r2SCAN run on MgIrZn2 (space group I4/mmm) finished: unit cell volume (Z = 2) = 114.3 Å³, volume per atom = 14.29 Å³
r²SCAN+rVV10 run on BaAgScTe3 (space group P2_1/m) finished: unit cell volume (12 atoms) = 372.0 Å³, volume per atom = 31.00 Å³
r2SCAN run on Y2ThSiON4 (space group I4/mcm) finished: unit cell volume = 446.4 Å³, number of atoms in the cell = 36
PET-OMAD-S (machine-learned potential) run on Pb3ZnSSe3 (space group Amm2) finished: unit cell volume = 431.1 Å³, number of formula units Z = 2
PET-OMAD-S+D3(BJ) (machine-learned potential) run on Ga2Te5 (space group C2/m) finished: unit cell volume = 392.8 Å³, number of atoms in the cell = 14
r²SCAN+rVV10 run on CaLa2BiN (space group P4/mmm) finished: unit cell volume = 127.5 Å³, number of formula units Z = 1
PET-OMAD-S (machine-learned potential) run on Mg2Hg2S3Se (space group R3m) finished: unit cell volume (hexagonal axes) = 593.3 Å³, number of formula units Z = 3
r²SCAN+U run on SrCo(SO4)2 (space group R-3) finished: unit cell volume (hexagonal axes, Z = 3) = 423.0 Å³, volume per atom = 11.75 Å³